Simulation summary

At the RS-DDH level, HfAs2O6F2 [No. 164] shows a theoretical E_g^dir of 7.765 eV.

According to r2SCAN+U, Na2Ba6Mn2Ru2O17 [P63/mmc] has a C11 of 133 GPa, a C12 of 54.0 GPa, a C13 of 46.3 GPa, a C33 of 164 GPa and a C44 of 35.9 GPa.

At the r²SCAN level, LaEuPt2 [No. 38] shows a plasma energy of 3.84 eV, a v_F,rms of 4.47 ×10⁵ m/s, an interconnect figure of merit ρλ of 16.4 ×10⁻¹⁶ Ω m², a lowest plasma frequency ω_p of 3.50 eV, a max. plasma freq. of 4.01 eV and a resistivity × MFP along the best axis of 14.7 ×10⁻¹⁶ Ω m².

According to r²SCAN, Sc3TiO6(21-34) surface [No. 148] has a surface energy per unit area of 1.36 J m-2.

At the r2SCAN+rVV10 shifted to the HSE06 gap level, C5H4N2O5Pb [No. 14] shows a direct-transition absorption onset at α = 1 × 10⁴ cm⁻¹ of 4.59 eV, a theoretical absorption threshold measured from the band-gap energy of 0.03 eV, a direct-transition absorption onset at α = 10 × 10⁴ cm⁻¹ of 4.77 eV, a direct contribution to the absorption coefficient at 589 nm of 0.00 per μm and a limiting efficiency of a 0.5-micrometre-thick solar cell based on the direct absorption spectrum of 0.0 %.

At the r²SCAN level, Pt4Cu3Sb [No. 139] shows a mean Bader charge on platinum atoms of -0.52 e, a mean Bader charge on copper atoms of 0.38 e and a mean Bader charge on antimony atoms of 0.94 e.

At the r2SCAN with HSE06 band edges level, the Ge self-interstitial (Ge_i) in Mg6GeO8 [No. 225] (defect formation energy minimized over growth conditions) (remark: further charges may be stable) shows an E_f(q = +4, E_F = E_VBM) of -10.32 eV, an E_f(q = +2, E_F = E_VBM) of -3.73 eV, an E_f(q = +1, E_F = E_VBM) of 1.63 eV and an E_f(q = 0, E_F = E_VBM) of 6.75 eV.

According to r²SCAN, Cs4Au2PAs [No. 38] has a D_calc of 5.931 g cm⁻³, a mean nearest-neighbour (NN) spacing of 3.046 Å, an a-axis length of 6.757 Å, a b of 11.05 Å, a cell length c of 7.735 Å and an avg. distance from Au to its 2 NNs of 2.451 Å.

According to r²SCAN, Ti3Co [No. 63] has a distance between the nearest titanium and cobalt atoms of 2.42 Å.

At the r²SCAN level, the (010) surface of GeO2 [Pna21] (ending in O over Ge, O and O, from the bulk band edges) shows a surface ionization potential (IP) of 9.76 eV.

According to r²SCAN, Mg16ZrAl12 [No. 160] has a density of states at the Fermi level of 0.36 per eV per atom.

At the HSE level, Sr3MnTiO7 [No. 107] shows a theoretical minimum direct band gap of 2.00 eV.

At the r2SCAN+rVV10 level, Sn4TeSe3(001) surface [No. 6] (terminated by a half layer of Te over 2 Sn and, on the other side, terminated by a half layer of Te over Se) shows a mean E_surf of 0.46 J m-2 and a mean tensile surface stress averaged over in-plane directions of 1.0 N/m.

At the r²SCAN level, HgPd2PtO6 [No. 65] shows a real part ε_1 of the complex permittivity for 633 nm light of 4.6 and an imaginary part of the relative permittivity at 633 nm of 17.

At the r²SCAN level, ScMgPtZn [No. 216] shows a plasma energy of 5.96 eV, a v_F,rms of 6.97 ×10⁵ m/s and an interconnect figure of merit ρλ of 9.87 ×10⁻¹⁶ Ω m².

At the isotropic Eliashberg theory in r2SCAN level, IrAl3 [No. 194] shows a r2SCAN-based critical temperature within the isotropic Migdal–Eliashberg formalism of 2.0 K.